Computed values

## LaPd₃P₂ [C2/m, monoclinic]
DFT (r2SCAN) results
unit cell volume: 623.5 Å³
number of atoms in the cell: 36
volume per atom: 17.32 Å³

## Ba₂FeCd [R3m, rhombohedral]
DFT-PBEsol results
unit cell volume (hexagonal axes, 12 atoms): 458.1 Å³

## W₃Rh [Pm-3n, cubic]
SevenNet-0 (machine-learned potential) results
cell volume (8 atoms): 126.0 Å³

## MnCo4Te6 [R-3]
hybrid DFT (HSE06) results
remark: not the ground state; doubtful
unit cell volume (hexagonal axes): 699.0 Å³
number of atoms in the cell: 33
volume per atom: 21.18 Å³

## Sr₂CaGa₂P₄ [P1, triclinic]
DFT (r2SCAN) results
cell volume: 433.5 Å³
number of atoms in the cell: 18

## Mo₃InSe₃ [P6₃/m, hexagonal]
DFT-PBEsol results
unit cell volume: 296.6 Å³
number of atoms in the cell: 14

## Hf₃ZrO₈ [I-42m, tetragonal]
DFT (r2SCAN) results
unit-cell volume: 267.5 Å³
number of formula units Z: 2
volume per atom: 11.15 Å³

## tantalum(IV) fluoride [I4/mmm, tetragonal]
HSE06+D3(BJ) results
unit cell volume (Z = 2): 133.7 Å³

## NaAuICl [R3m, rhombohedral]
DFT-PBEsol results
unit-cell volume (hexagonal axes, 12 atoms): 410.8 Å³
volume per atom: 34.23 Å³

## Pr₂Ga₂I [P6₃/mmc, hexagonal]
rev-vdW-DF2 results
conventional cell volume (Z = 2): 268.5 Å³

## B7N4P3 [I-4m2]
GFN1-xTB (tight binding) results
volume of the conventional unit cell (Z = 2): 231.8 Å³
volume per atom: 8.277 Å³

## indium gallium zinc oxide [R3m, rhombohedral]
PET-OMat-S (machine-learned potential) results
cell volume V (hexagonal axes): 255.7 Å³
number of formula units Z: 3

## ordered TlGaS₁.₅Te₀.₅ [Pm, monoclinic]
PET-OMat-S (machine-learned potential) results
remark: doubtful: it relaxed to a cell whose proportions differ from the given one's by over 8%
conventional cell volume: 222.3 Å³
number of atoms in the cell: 8
volume per atom: 27.79 Å³

## InCu3O2 [P2]
SevenNet-l3i5 (machine-learned potential) results
remark: doubtful: it relaxed to a cell whose proportions differ from the given one's by over 8%
conventional cell volume: 177.8 Å³
number of atoms in the cell: 12

## NdMnAsO [P4/nmm, tetragonal]
DFT (r2SCAN) results
cell volume V: 148.2 Å³
number of formula units Z: 2

## Hf4Al2CN [P-3m1]
PET-OMat-S (machine-learned potential) results
unit-cell volume (8 atoms): 130.2 Å³